- Cd4OS3 (I-42m): G0W0 with spin-orbit coupling calculated Eg 1.68 eV
- CdSrSbH (P3m1, No. 156): PBEsol calculated Eg 1.16 eV
- rubidium protactinium selenide RbPaSe2 (R-3m, No. 166): HSE06 calculated Eg 0.00 eV
- Na2Ga3N3H2 (R3m): HSE06 calculated Eg 2.61 eV
- Y3NiBSe7 (P63): r²SCAN calculated Eg 1.19 eV
- potassium molybdenum sulfide KMo6S12 (P-1, No. 2): r²SCAN calculated Eg 0.00 eV
- C14H18BrNO3 (P-1): HSE06 calculated Eg 3.52 eV
- AuCs4ICl2 (I4/mmm, No. 139): HSE06 calculated Eg 3.91 eV
- cadmium platinum tin oxide CdPtSn2O6 (Cmmm, No. 65), uniaxial strain ∥ [001]: -0.75%: r2SCAN+SOC calculated Eg 0.00 eV
- InZn8Cu15Ge8S32 (P-4, No. 81): r2SCANh calculated Eg 0.94 eV
- magnesium hafnium tin oxide Mg2Hf2SnO8 (C2/m, No. 12): PBEsol calculated Eg 3.58 eV
- Bi2PbSe2S2 (R-3m, No. 166): HSE06 calculated Eg 0.87 eV
- Sn2Sc6SiTe3 (C2/m, No. 12): HSEsol+SOC calculated Eg 0.00 eV
- sodium cadmium iodide NaCdI3 (R-3, No. 148), under biaxial strain of +2% in the (0001) plane: RS-DDH calculated Eg 3.70 eV
- sodium palladium uranium sulfide NaPdUS3 (Cmcm, No. 63): HSE06 calculated Eg 1.16 eV
- GaBiSeO6 (P312, No. 149): HSE06 calculated Eg 2.99 eV